HgSn4Se4 (space group I-42m)
functional: DFT (PBE)
formation energy: -0.36 eV/atom

hexagonal Ga3In6KPt2 (space group P6/mmm)
functional: r2SCAN meta-GGA
formation energy: -0.42 eV/atom

rhombohedral Br3GeNa (space group R-3)
functional: r2SCAN meta-GGA
formation energy: -1.05 eV/atom

Li3RuO4 (space group P2/c)
functional: r²SCAN+rVV10
formation energy: -1.84 eV/atom

monoclinic H3HfTi (space group C2/m)
functional: r2SCAN meta-GGA
formation energy: -0.50 eV/atom

rhombohedral BaO3Po (space group R3c)
functional: r²SCAN+rVV10
formation energy: -2.04 eV/atom

tetragonal HHf2Nb3Ti2 (space group I-4m2)
functional: r2SCAN meta-GGA
formation energy: -0.02 eV/atom

cubic Cl6TaZr (space group Fm-3m)
functional: DFT (PBE)
remark: doubtful: it includes the strain energy of another functional's geometry
formation energy: -1.29 eV/atom

NaHgF2 (space group R-3m)
functional: SevenNet-l3i5 (machine-learned potential)
remark: doubtful: it relaxed to a cell whose proportions differ from the given one's by over 8%
formation energy: -1.82 eV/atom

orthorhombic N3SrTi2 (space group Immm)
functional: r2SCAN meta-GGA
formation energy: -1.66 eV/atom

monoclinic ReRhSb2Te2 (space group P21)
functional: r2SCAN meta-GGA
formation energy: -0.23 eV/atom

monoclinic ordered Ta0.5Nb0.5Mo (space group P2/m)
functional: MACE-MPA-0 (machine-learned potential)
formation energy: -0.08 eV/atom

Ca2BN2(N3) (space group C2/m)
functional: r2SCAN meta-GGA
formation energy: -0.84 eV/atom

trigonal Os2RuTi3 (space group P-3m1)
functional: optB88-vdW
formation energy: -0.75 eV/atom

orthorhombic Ga3Mg2Pd (space group Cmcm)
functional: r2SCAN meta-GGA
formation energy: -0.36 eV/atom

orthorhombic GeLaNa (space group Pnma)
functional: HSE06 hybrid DFT
formation energy: -0.54 eV/atom